Computed values

We ran DFT-r2SCAN on BaNb2O6 (R3m) and found that its cell volume V (hexagonal axes) is 389.3 Å³ and its number of formula units Z is 3.
When Ti₂PSe₂ (R3̄m) is calculated with rev-vdW-DF2, the cell volume V (hexagonal axes) is 283.4 Å³ and the number of atoms in the cell is 15.
We ran LDA+U on Mg₂HgZn₂Se₅ (I4̄m2) and found that its cell volume V (20 atoms) is 483.2 Å³.
When alpha-cesium tin bromide is calculated with PET-OMAD-S (machine-learned potential), the cell volume V (Z = 1) is 190.7 Å³ and the volume per atom is 38.14 Å³.
When V₃Co₅ (Cmmm) is calculated with PET-OMat-S (machine-learned potential), the cell volume V is 180.9 Å³ and the number of atoms in the cell is 16.
When Ta₂NbSiC₄ (P3m1) is calculated with DFT-r2SCAN, the cell volume V is 105.4 Å³ and the number of atoms in the cell is 8.
When Na3LaAs2 (P-3m1) is calculated with DFT-r2SCAN, the cell volume V is 143.5 Å³ and the number of formula units Z is 1.
We ran r2SCAN+D4 on SeBrF (P21) and found that its cell volume V is 153.1 Å³ and its number of atoms in the cell is 6.
We ran DFT-r2SCAN on Hf₂Ni₃Si₅ (Ibam) and found that its cell volume V (Z = 4) is 542.4 Å³.
We ran rVV10 on C₁₈H₁₈Cl₂N₂O₂ (P1̄) and found that its cell volume V is 408.6 Å³, its number of atoms in the cell is 42 and its volume per atom is 9.728 Å³.
When orthorhombic silicon diselenide (Ibam) is calculated with DFT-PBE, the cell volume V (Z = 4) is 442.6 Å³.
When Ga₂InN₂Sb (Cm) is calculated with HSE12s (remark: doubtful: it relaxed to a cell whose proportions differ from the given one's by over 8%), the cell volume V is 204.3 Å³ and the number of atoms in the cell is 12.